Computed values

## La2NiCu3As4 in P-4m2
r2SCAN results
average atomic basin volume of lanthanum from Bader analysis: 21.2 Å3
average atomic basin volume of nickel from Bader analysis: 14.0 Å3
average atomic basin volume of copper from Bader analysis: 13.3 Å3
average atomic basin volume of arsenic from Bader analysis: 21.0 Å3

## Sr2SnS4 in Ama2, F on S's site, site 4b at 0.25 0.07 0.81
r²SCAN+rVV10 with HSE06 band edges results
(+/-) thermodynamic transition level above the valence band edge: 2.19 eV
(+/-) thermodynamic transition level below the conduction band edge: 1.42 eV

## Tl2PbBeCl6 in R3
HSE06 results
theoretical E_g^dir: 4.75 eV
theoretical band-gap energy (incl. SOC): 4.46 eV
theoretical direct band gap with SOC: 4.47 eV

## Mg2O(OH)2 in P-3m1
r²SCAN+rVV10 results
D_calc: 2.79 g/cm³
ΔE vs. competing phases: 24 meV per atom
cohesive energy (E_coh): 4.61 eV atom⁻¹

## P-3m1 SrMg2Sb2(0001) on P42/mnm NiF2(101)
r²SCAN+rVV10 results
work of separation: 0.95 J/m²
smallest cross-interface atomic separation: 1.95 Å
interfacial dipole: -1.08 eV

## InCrTe2 in R-3m
r²SCAN+rVV10 results
average Bader charge of In: 0.62 e
average Bader charge of Cr: 0.96 e
average Bader charge of Te: -0.79 e

## C16H12N8PdPtS4 in C2/m
r²SCAN+rVV10 results
average Bader charge of Pd: 0.37 e
average Bader charge of Pt: 0.70 e
average Bader charge of C: 0.56 e
average Bader charge of N: -1.39 e
average Bader charge of H: 0.11 e
average Bader charge of S: -0.06 e

## YScRh4 in F-43m
r2SCAN results
NN Rh–Rh separation: 2.61 Å
NN Sc–Rh separation: 3.07 Å
NN Y–Rh separation: 3.07 Å

## SiO2 in P212121
r2SCAN results
NN Si–O separation: 1.60 Å

## VCoSb in F-43m, at 2.5 GPa
LDA results
lowest zone-center optical phonon frequency (negative if imaginary): 233.9 cm^-1

## Pd5Te2 in C2/c
r2SCAN results
4d-projected electron count per Pd site in the occupied bands: 9.3
occupied Pd 4d band center relative to the Fermi level: -2.76 eV
5s-projected electron count per Te site in the occupied bands: 1.7
occupied Te 5s band center relative to the Fermi level: -12.43 eV
5p-projected electron count per Te site in the occupied bands: 3.9
occupied Te 5p band center relative to the Fermi level: -4.79 eV

## Tl3VF6 in R-3m
HSE06 results
theoretical E_g^dir: 3.61 eV
theoretical band-gap energy (incl. SOC): 3.55 eV